DFT results

crystal & symmetry & functional & result \\
\hline
tetragonal HfZrSi$_2$S$_8$ & P422 & PBEsol & cell volume 215.2 Å³; number of formula units Z 1; volume per atom 17.94 Å³ \\
trigonal Rh$_2$Ti$_2$V$_2$N$_3$ & P$\bar{3}$m1 & r2SCAN & unit cell volume (Z = 1) 97.65 Å³; volume per atom 10.85 Å³ \\
orthorhombic LuPdAl & Pnma & PBEsol & unit cell volume 221.9 Å³; number of atoms in the cell 12 \\
monoclinic Cu$_4$Al$_2$InBS$_8$ & C2 & r2SCAN & unit cell volume (Z = 2) 572.0 Å³ \\
rhombohedral HfV$_2$C$_2$ & R$\bar{3}$m & MACE-MPA-0 (machine-learned potential) & volume of the unit cell (hexagonal axes) 173.9 Å³; number of formula units Z 3 \\
tetragonal Ir$_5$Al$_4$Ge & P4/mmm & PBEsol & volume of the conventional unit cell (10 atoms) 136.1 Å³ \\
TaNb2Mo2W6 & Cm & PBEsol & cell volume (Z = 2) 353.0 Å³; volume per atom 16.04 Å³ \\
YCu2 & Imma & vdW-DF3-opt2 & volume of the conventional unit cell (12 atoms) 210.7 Å³; volume per atom 17.56 Å³ \\
tetragonal Tl$_2$RaTe$_4$ & P4/nbm & r2SCAN & conventional cell volume (Z = 2) 572.7 Å³; volume per atom 40.91 Å³ \\
gaspéite (nickel carbonate) & - & SevenNet-0 (machine-learned potential) & unit cell volume (hexagonal axes) 278.0 Å³; number of formula units Z 6 \\
monoclinic potassium hydrosulfide (KSH) & P2$_1$/m & r2SCAN+rVV10 & cell volume V 134.5 Å³; number of formula units Z 2 \\
ε-titanium monoxide & - & PBEsol & conventional cell volume (6 atoms) 60.38 Å³; volume per atom 10.06 Å³ \\